{"compound": "rhombohedral Lu6WO12", "space_group": "R-3", "method": "r2SCAN", "dE_g/dT due to thermal expansion at 300 K [meV/K]": 0.10, "implicit (lattice dilation) part of the zero-point bandgap correction [meV]": 26, "band gap shift at 300 K due to zero-point and thermal lattice expansion [meV]": 45}
{"compound": "cubic SnS2", "space_group": "Fd-3m", "method": "r2SCAN", "electron-phonon contribution to the band gap temperature coefficient at 300 K (fixed lattice) [meV/K]": -0.58, "band gap ZPR at fixed lattice parameters [meV]": -136, "electron-phonon renormalization of the band gap at 300 K (fixed lattice) [meV]": -245}
{"compound": "orthorhombic ordered CdSe0.25S0.75", "space_group": "Pmn2_1", "method": "r2SCAN", "dE_g/dT due to thermal expansion at 300 K [meV/K]": -0.03, "implicit (lattice dilation) part of the zero-point bandgap correction [meV]": -10, "band gap shift at 300 K due to zero-point and thermal lattice expansion [meV]": -13}
{"compound": "SrAl2O4", "space_group": "P21", "method": "r2SCAN", "temperature derivative of the energy gap at 300 K [meV/K]": -1.32, "zero-point renormalisation (ZPR) of E_g [meV]": -673, "band gap renormalization at 300 K [meV]": -913, "change in band gap from 0 to 300 K [meV]": -240, "average electronic dielectric constant": 2.80}
{"compound": "cubic CaF2", "space_group": "Fm-3m", "method": "r2SCAN", "electron-phonon contribution to the band gap temperature coefficient at 300 K (fixed lattice) [meV/K]": -1.28, "band gap ZPR at fixed lattice parameters [meV]": -723, "electron-phonon renormalization of the band gap at 300 K (fixed lattice) [meV]": -912}
{"compound": "cubic ordered Ga0.75Al0.25Sb", "space_group": "P-43m", "method": "r2SCAN", "dE_g/dT due to thermal expansion at 300 K [meV/K]": -0.04, "implicit (lattice dilation) part of the zero-point bandgap correction [meV]": -9, "band gap shift at 300 K due to zero-point and thermal lattice expansion [meV]": -14}
{"compound": "zinc-blende CdSe", "space_group": "F-43m", "method": "r2SCAN", "dE_g/dT due to thermal expansion at 300 K [meV/K]": -0.02, "implicit (lattice dilation) part of the zero-point bandgap correction [meV]": -7, "band gap shift at 300 K due to zero-point and thermal lattice expansion [meV]": -8}
{"compound": "triclinic Ag3Cu3P2S8", "space_group": "P1", "method": "r2SCAN", "dE_g/dT due to thermal expansion at 300 K [meV/K]": -0.10, "implicit (lattice dilation) part of the zero-point bandgap correction [meV]": -25, "band gap shift at 300 K due to zero-point and thermal lattice expansion [meV]": -43}